Within DFT-LDA, CdCl2-type CoCl2 (R-3m) is found to have a cell volume V (hexagonal axes) of 162.8 Å³ and a number of formula units Z of 3.

Within r2SCAN+rVV10, Hg7Cd8RuTe8S8 (P1, no. 1) is found to have a cell volume V of 928.0 Å³ and a number of atoms in the cell of 32.

Ga3Al2P5 (R3m, no. 160) was studied in DFT-LDA, where its cell volume V (hexagonal axes, 30 atoms) equals 595.1 Å³.

Within GGA-PBE, Au4C3 (R-3m) is found to have a cell volume V (hexagonal axes, 21 atoms) of 312.7 Å³.

NbIrAl2 (P4/mmm, no. 123) was studied in PET-OMAD-S (machine-learned potential), where its cell volume V (Z = 1) equals 59.53 Å³.

Sr7CaNi2S12 (R32) was studied in HSE, where its cell volume V (hexagonal axes, 66 atoms) equals 1539 Å³ and its volume per atom equals 23.32 Å³.

Within r²SCAN, Zr5Ga3 (P63/mcm, no. 193) is found to have a cell volume V of 327.0 Å³ and a number of atoms in the cell of 16.

Within r²SCAN, Yb3Mg3Al2Sn (P-62m, no. 189) is found to have a cell volume V (9 atoms) of 223.4 Å³ and a volume per atom of 24.82 Å³.